Calculated properties

## Mg4ZnCdO6 (C2/m)
LDA results
unit cell volume (24 atoms): 237.8 Å³

## hcp Nb
CHGNet 0.3.0 (machine-learned potential) results
remark: doubtful: it relaxed to a cell whose proportions differ from the given one's by over 8%
conventional cell volume: 37.87 Å³
number of atoms in the cell: 2

## Nb3Ru2C2N3 (Amm2)
SevenNet-0 (machine-learned potential) results
unit cell volume: 214.9 Å³
number of formula units Z: 2

## CrLi2O3 (P6122)
r2SCAN+U results
cell volume V: 355.7 Å³
number of atoms in the cell: 36

## Zr2Mg3O7 (Cmc21)
SevenNet-0 (machine-learned potential) results
volume of the conventional unit cell (Z = 4): 563.5 Å³

## Mg3Au4Al (I4/mmm)
HSE06 results
volume of the conventional unit cell (16 atoms): 275.7 Å³

## Zn3MgO4 (Pmm2)
PBE results
cell volume: 98.65 Å³
number of formula units Z: 1
volume per atom: 12.33 Å³

## Ruddlesden-Popper TiSr2O4
r2SCAN+rVV10 results
unit cell volume: 188.6 Å³
number of atoms in the cell: 14
volume per atom: 13.47 Å³